Crystal & Space group & System & Method & Remark & Result \\
\hline
hexagonal ordered Ge0.75Si0.25C & P-6m2 & - & GFN1-xTB (tight binding) & doubtful: it relaxed to a cell whose proportions differ from the given one's by over 8% & hole effective mass mh* harmonically averaged over directions 2.124 m_0 \\
tetragonal AlB2P2As & I-4m2 & - & TASK & - & hole effective mass mh* harmonically averaged over directions 0.274 m_0 \\
monoclinic HfSe2Br2 & C2/m & - & vdW-DF-C09 & - & hole effective mass mh* harmonically averaged over directions 1.167 m_0 \\
tetragonal Ba4Bi2Se & I4/mmm & - & mBEEF & - & hole effective mass mh* harmonically averaged over directions 0.381 m_0 \\
tetragonal ordered MgGe0.5Si0.5P2 & I-4 & - & r²SCAN & - & hole effective mass mh* harmonically averaged over directions 0.359 m_0; frequency of the highest optical mode at Γ in the computed cell 469.8 cm-1 \\
Ca4N2HI & R-3m & - & GGA-PBEsol & - & hole effective mass mh* harmonically averaged over directions 0.543 m_0; G_VRH 38.32 GPa; VRH-averaged elastic modulus E 93.31 GPa; elastic modulus C11 131.8 GPa; elastic modulus C12 36.27 GPa \\
tetragonal ordered CuIn0.5Al0.5Te2 & I-4 & - & r²SCAN & - & hole effective mass mh* harmonically averaged over directions 0.227 m_0 \\
orthorhombic C2Br3N & Cmc21 & under 3 GPa & rVV10 & - & hole effective mass mh* harmonically averaged over directions 1.071 m_0 \\
monoclinic Rb4CuAgP2 & Cm & - & r²SCAN & doubtful & hole effective mass mh* harmonically averaged over directions 2.029 m_0 \\
C10H8ClNO2S & P-1 & - & LDA & doubtful & hole effective mass mh* harmonically averaged over directions 5.618 m_0 \\
tetragonal Ba3Ti2O7 & I4/mmm & - & r2SCAN+D3(BJ)-ATM & doubtful & hole effective mass mh* harmonically averaged over directions 5.124 m_0 \\
GaAl2N3 & Amm2 & - & GGA-PBEsol & - & hole effective mass mh* harmonically averaged over directions 0.487 m_0 \\
GaBP2 & Pmc21 & - & r²SCAN & - & hole effective mass mh* harmonically averaged over directions 0.319 m_0 \\
orthorhombic CO2 & Pbcn & under 1.5 GPa & LDA & - & hole effective mass mh* harmonically averaged over directions 2.234 m_0 \\
NaAgCu2Zr2S6 & C2/m & 2 + 2 superlattice & r²SCAN & doubtful & hole effective mass mh* harmonically averaged over directions 0.626 m_0 \\
triclinic C12H10Cl2HgN2O4 & P-1 & - & vdW-DF-cx & doubtful & hole effective mass mh* harmonically averaged over directions 2.077 m_0 \\